| compound | symmetry | case | functional | remark | DOS near EF (about ±0.4 eV) [states/eV per atom] |
|---|---|---|---|---|---|
| Hf2GaC | R3m, #160 | - | PBEsol | - | 0.338 |
| CoNiAlSi2 | P2/m, #10 | 1/1 superlattice | r2SCAN | - | 0.229 |
| Ti2RhNiSb2 | R3m, #160 | P on the Sb site (next to 3 Ni, 1 Rh and 6 Ti), 1 of 8 replaced | r2SCAN+rVV10 | doubtful: the cells may be in different spin or electronic states, so their differences needn't come from the stated change | 0.660 |
| V3GaN | Cmcm | - | r2SCAN | - | 0.706 |